Compound; Space group; Method; Result; expt.
DyFe2B2; I4/mmm; r²SCAN; "modulus of elasticity in shear 86.7 GPa; Young's modulus E 217 GPa; Poisson's ratio σ 0.25; calculated density 8.32 g/cm^3; B 132 GPa; universal anisotropic index 2.8"; -
D023 MnPd3; -; r²SCAN; "modulus of elasticity in shear 55.3 GPa; Young's modulus E 149 GPa; Poisson's ratio σ 0.35; calculated density 10.5 g/cm^3; B 162 GPa; universal anisotropic index 1.6"; -
TiTa4B6; Cmmm; r²SCAN; "modulus of elasticity in shear 235 GPa; Young's modulus E 556 GPa; Poisson's ratio σ 0.18; calculated density 12 g/cm^3; B 292 GPa; universal anisotropic index 0.09"; -
YIr2Si2; P4/nmm; r²SCAN; "modulus of elasticity in shear 70.9 GPa; Young's modulus E 190 GPa; Poisson's ratio σ 0.34; calculated density 10.6 g/cm^3; B 194 GPa; universal anisotropic index 0.02"; -
Y8PTe4Se3; R-3m; r2SCAN+rVV10; "modulus of elasticity in shear 41.1 GPa; Young's modulus E 104 GPa; Poisson's ratio σ 0.27; calculated density 5.91 g/cm^3; B 74.8 GPa; universal anisotropic index 1.6"; -
MnFe3; Pm-3m; r²SCAN; "modulus of elasticity in shear 85 GPa; Young's modulus E 216 GPa"; -
ScWSi; Pnma; r²SCAN; "modulus of elasticity in shear 101 GPa; Young's modulus E 252 GPa; Poisson's ratio σ 0.24; calculated density 8.44 g/cm^3; B 161 GPa; universal anisotropic index 0.49"; -
Na2H(BH4); R3m; r²SCAN; "modulus of elasticity in shear 11 GPa; Young's modulus E 27 GPa"; -
YRu2RhC; P4/mmm; r²SCAN; "modulus of elasticity in shear 124 GPa; Young's modulus E 315 GPa; Poisson's ratio σ 0.27; calculated density 9.51 g/cm^3; B 226 GPa; universal anisotropic index 0.08"; -
ordered Sr0.5Ca0.5Mg; P4/mmm; r²SCAN; "modulus of elasticity in shear 14.2 GPa; Young's modulus E 35.4 GPa; Poisson's ratio σ 0.25; calculated density 2.14 g/cm^3; B 23.3 GPa; universal anisotropic index 2.3"; -
ordered Mg0.4Zn0.6Se0.2S0.8; I-4m2; r2SCAN+rVV10; "modulus of elasticity in shear 26 GPa; Young's modulus E 70 GPa"; -
LuCuO2; R-3m; r²SCAN; "modulus of elasticity in shear 40.1 GPa; Young's modulus E 110 GPa; Poisson's ratio σ 0.37; calculated density 7.76 g/cm^3; B 131 GPa; universal anisotropic index 3.5"; -
CrTa2Se6; C2/m; r2SCAN+rVV10; "modulus of elasticity in shear 21.1 GPa; Young's modulus E 53.2 GPa; Poisson's ratio σ 0.26; calculated density 7.22 g/cm^3; B 31.2 GPa; universal anisotropic index 5.9"; -
La2Rh3IrGa4; P-4m2; r²SCAN; "modulus of elasticity in shear 50.3 GPa; Young's modulus E 132 GPa; Poisson's ratio σ 0.31; calculated density 9.34 g/cm^3; B 113 GPa; universal anisotropic index 0.23"; -
grattarolaite (Fe3O3(PO4)); -; r2SCAN+U; "modulus of elasticity in shear 53.8 GPa; Young's modulus E 145 GPa; Poisson's ratio σ 0.34; calculated density 4.03 g/cm^3; B 153 GPa; universal anisotropic index 0.29"; density = 4.06 g/cm³ (single crystal, 298 K, X-ray diffraction)
CoCrV4O12; P1; r2SCAN+U; "modulus of elasticity in shear 33.5 GPa; Young's modulus E 87.2 GPa; Poisson's ratio σ 0.30; calculated density 3.56 g/cm^3; B 72.0 GPa; universal anisotropic index 0.46"; -
CaTa2Ru3; P4/mmm; r²SCAN; "modulus of elasticity in shear 87 GPa; Young's modulus E 218 GPa"; -
KNi2CoO6; C2/m; r2SCAN+U; "modulus of elasticity in shear 41 GPa; Young's modulus E 104 GPa"; -
Ta3GaC; Cmcm; PBEsol; "modulus of elasticity in shear 108 GPa; Young's modulus E 281 GPa"; -
Li2RhIr; P-6m2; r2SCAN+rVV10; "modulus of elasticity in shear 60 GPa; Young's modulus E 158 GPa"; -
LaRhZn11; C2/m; r²SCAN; "modulus of elasticity in shear 46.5 GPa; Young's modulus E 120 GPa; Poisson's ratio σ 0.29; calculated density 7.80 g/cm^3; B 95.3 GPa; universal anisotropic index 0.51"; -
Sc6MoAs2; P-62m; r²SCAN; "modulus of elasticity in shear 47.4 GPa; Young's modulus E 120 GPa; Poisson's ratio σ 0.26; calculated density 4.61 g/cm^3; B 84.0 GPa; universal anisotropic index 0.40"; -
Rb4NaGaP2; Ibam; PBEsol; "modulus of elasticity in shear 5 GPa; Young's modulus E 12 GPa"; -
Sc2Ag2C; R-3m; r²SCAN; "modulus of elasticity in shear 39.9 GPa; Young's modulus E 105 GPa; Poisson's ratio σ 0.31; calculated density 6.10 g/cm^3; B 91.9 GPa; universal anisotropic index 0.93"; -